First-principles data

RbCdClBr2 [P21/m], +0.75% biaxial strain in the (001) plane by DFT-r2SCAN -> d_max from Br to its first coordination shell 2.941 angstrom, (001) out-of-plane strain -0.688 %